Computed values

Within r²SCAN, tetragonal RuCuAl2 [P4/mmm] is found to have an E_hull of 21 meV/atom, an E_coh of 4.91 eV atom⁻¹, a DOS at the Fermi level of 0.30 per eV per atom, a band value of the electronic specific heat coefficient of 2.84 mJ/(mol K²) and a D_calc of 6.92 g/cc. orthorhombic V11Ru [Immm] was studied in r²SCAN, where its E_hull equals 1 meV/atom, its E_coh equals 4.94 eV atom⁻¹, its DOS at the Fermi level equals 1.27 per eV per atom, its band value of the electronic specific heat coefficient equals 35.8 mJ/(mol K²) and its D_calc equals 6.93 g/cc.